Simulation summary

r2SCAN gives Nd$_{3}$NiGaS$_{7}$ (P6$_{3}$) (300 K) a median MFP of heat-carrying phonons of 34 nm, a median group velocity of heat-carrying phonons of 2.2 km s⁻¹ and a median lifetime of the phonons responsible for heat conduction of 14 ps.
LAK gives Hf$_{2}$V$_{2}$SiGe (Cmcm) an electronic density of states near the Fermi level (within about 0.4 eV) of 0.487 states/eV per atom.
r2SCAN gives Rh2Ir3 (I4/mmm) a PDOS(E$_{F}$) of rhodium 4d orbitals per eV per atom of Rh of 1.05 and a PDOS(E$_{F}$) of iridium 5d orbitals per eV per atom of Ir of 1.04.
r2SCAN predicts that CaPtGe (Pnma) has an imaginary dielectric function ε$_{2}$ (interband only) at 0.5 eV of 65, an imaginary dielectric function ε$_{2}$ (interband only) at 0.75 eV of 42, an imaginary dielectric function ε$_{2}$ (interband only) at 1 eV of 28, an imaginary dielectric function ε$_{2}$ (interband only) at 1.25 eV of 21, an imaginary dielectric function ε$_{2}$ (interband only) at 1.5 eV of 16 and an imaginary dielectric function ε$_{2}$ (interband only) at 2 eV of 9.8.
r2SCAN gives SrMg$_{2}$Sn$_{2}$ (P4/nmm) a DOS(E$_{F}$) (with SOC) of 0.18 per eV per atom.
r²SCAN+rVV10 predicts that Rb$_{2}$LiAlAs$_{2}$ (Ibam) has a magnitude of the Li quadrupole coupling constant of 0.116 MHz, a highest nuclear quadrupole resonance frequency of lithium of 0.058 MHz, an aluminum electric field gradient (V$_{zz}$) of -0.187 ×10²¹ V/m², a η of the EFG at Al of 0.14, a magnitude of the Al quadrupole coupling constant of 0.663 MHz and a highest nuclear quadrupole resonance frequency of aluminum of 0.198 MHz.
r2SCAN predicts that the (111) surface of SrCaZn2As3 (C2/m) has a surface energy per unit area of 0.60 J/m².
r2SCAN predicts that CaLaON (P4/mmm) has a N 2p PDOS per atom integrated over occupied states of 4.2 and a DOS-weighted average of E − E$_{VBM}$ over occupied N 2p states of -1.66 eV.
r²SCAN+rVV10 gives K3Bi2ScSe6 (C2/m) a m$_{h}$* along b of 0.44 mₑ and an effective hole mass parallel to a of 0.51 mₑ.
HSE06 predicts that a (001)-cut slab of digallium tetrabromide (roughly 10 Å in thickness, outermost Br sites occupied by Cl) has a calculated energy band gap of 4.17 eV.
r2SCAN gives corundum-type diindium trisulfide (+0.5% [11$\bar{2}$0] uniaxial strain) a calculated energy band gap of 0.99 eV. Measurements on unstrained In2S3 (β, I41/amd) find a band gap of 2.0 eV.
r²SCAN+U gives NiMn$_{2}$Ti$_{3}$(PO$_{4}$)$_{6}$ (R3) (600 K) a lattice contribution to the thermal conductivity parallel to a of 1.8 W/m·K, a b-direction phonon thermal conductivity k$_{ph}$ of 1.8 W/m·K and a lattice thermal conductivity along [001] of 1.5 W/m·K.
r²SCAN+rVV10 gives Y5Si2Bi2 (Cmce) a real part of the dielectric function at 633 nm of 6.1 and an imaginary part of the relative permittivity at 633 nm of 16.
a model fitted to full electron-phonon transport (PBEsol, on bands fitted to HSE06's) gives corundum-type diindium trioxide a maximum p-type power factor (direction-averaged, from a model fitted to full matrix elements) of 16 μW/(cm K²) and a maximum n-type power factor (direction-averaged, from a model fitted to full matrix elements) of 4.7 μW/(cm K²).
HSE06 gives the (100) surface of BeZn2Te3 (Imm2) (6.3 Å film) a calculated energy band gap of 2.29 eV.
HSE06 predicts that Ni$_{2}$O(SO$_{4}$) (C2/m) has a calculated smallest direct band-gap energy E$_{g}$,dir of 3.99 eV.